Calculated properties

compound, symmetry, case, method, remark, result
cubic Ca(111)/rhombohedral RbErS2(0001) interface, -, -, r2SCAN+rVV10 with HSE06 band edges, this method failed a lab check: a barrier's change between two metals on one substrate; 4f levels left out, n-type Schottky barrier 2.85 eV; p-type Schottky barrier 0.316 eV
Sc3Zn9Al2, "Immm, no. 71", -, r²SCAN, -, main component Vzz of the EFG tensor at Al -1.81 ×10²¹ V/m²; electric field gradient asymmetry η at the aluminum nucleus 0.04; magnitude of CQ(Al) 6.41 MHz; highest nuclear quadrupole resonance frequency of aluminum 1.92 MHz
CdAs2, "I4_122, no. 98", "temperature: 900, bands: hse06, doping: 19", "Boltzmann transport with scattering in proportion to the density of states (r2SCAN's bands fitted to HSE06's, with spin-orbit coupling)", -, "thermopower at n = 10¹⁹ cm⁻³ and T = 900 K with a scattering rate proportional to the density of states -253 μV/K; p-type Seebeck coefficient S (10¹⁹ cm⁻³, 900 K, DOS-proportional scattering) 358 μV/K"
SrBeF4, P21/c, holes, r2SCAN + spin-orbit coupling, "The holes are so heavy that they may hop rather than move in bands, which the calculation assumes", Seebeck coefficient at 600 K and a carrier concentration of 1e+18 cm⁻³ 860 μV/K; Seebeck coefficient at 600 K and a carrier concentration of 1e+19 cm⁻³ 661 μV/K; Seebeck coefficient at 600 K and a carrier concentration of 1e+20 cm⁻³ 463 μV/K; Seebeck coefficient at 600 K and a carrier concentration of 1e+21 cm⁻³ 265 μV/K
TiNiP, Pnma, -, r²SCAN, -, spectral position of the reflectivity minimum 460 nm; reflectance at the dip 45 %
AgGaP2SeS5, "P1, no. 1", -, MACE-MPA-0+D3(BJ) (machine-learned potential), -, bulk modulus B 33 GPa
Sb2Te2S, "Pnma, no. 62", "(011) facet, terminated by Te over Sb, from the bulk band edges", HSE06, -, surface IP 5.04 eV
VSnS4, "Pmn2_1, no. 31", -, r2SCAN+D3(BJ), -, volume 20.7 Å³ per atom
Zr2SbS, "R3m, no. 160", fixed Ti2SbS cell, r²SCAN, -, mean nearest-neighbour (NN) spacing 2.532 angstrom; ⟨d⟩ from the Zr site to its 3 NNs 2.445 angstrom
ZnTiN2, "P3m1, no. 156", -, r2SCANh, -, calculated lowest direct bandgap 2.32 eV; density 5.57 g/cm³; formation energy with respect to competing phases 45 meV per atom
N2H8AtCl, "F-43m, no. 216", pressurized to 3 GPa, r²SCAN, -, ε(0) 7.3
scheelite-type ScVO4, "I4_1/a, no. 88", +1.5% (001) biaxial strain, PBEsol, -, wavenumber of the lowest-lying optical phonon at the Brillouin zone centre (negative if imaginary) 174.6 1/cm; ε∞ (isotropic average) 6.145; direction-averaged n(0) 2.479; optical anisotropy Δn (ne − no) -0.168
Sc8GaS4, "I4/m, no. 87", -, r²SCAN, -, "λ⟨ω²⟩ (r2SCAN, with any SOC correction) 116 meV²; Allen-Dynes logarithmic average frequency ωln (r2SCAN, any SOC correction included) 17.5 meV"
Ge3Bi2Se6, R3m, at 2 GPa, r2SCAN+rVV10, -, volume 24.3 Å³ per atom
Ir5PdAl6, Cmmm, -, r²SCAN, -, bare conduction-electron plasma energy Ep 3.52 eV; smallest principal Drude plasma energy ħω_p 2.96 eV; lowest bulk plasmon energy 21.39 eV; −Re(ε)/Im(ε) at a wavelength of 633 nm 0.11; solar absorptance of an opaque sample 44 %; daylight transmission at 10 nm thickness 37 %
KNaNdTaO5, "P4/nmm, no. 129", "N substituting for O (NO), Wyckoff site 2c, atomic coordinates 0.25, 0.25, 0.97", HSE06, 4f levels left out, (1-/0) charge transition level above the VBM 1.88 eV; (1-/0) charge transition level below the CBM 3.09 eV